DFT results

r2SCAN gives Mg₂CoN₂ in C2/m a cell volume V of 235.4 Å³ and a number of formula units Z of 4.
r2SCAN+rVV10 predicts that Ti₂MoPd in P4/mmm has a cell volume V of 61.92 Å³, a number of formula units Z of 1 and a volume per atom of 15.48 Å³.
PET-MAD-S 1.6 (machine-learned potential) gives Ba₆PtAs₂ in C2/m a cell volume V of 868.6 Å³, a number of atoms in the cell of 18 and a volume per atom of 48.26 Å³.
PBEsol gives AuCu2 in P-3m1 a cell volume V of 41.06 Å³, a number of atoms in the cell of 3 and a volume per atom of 13.69 Å³.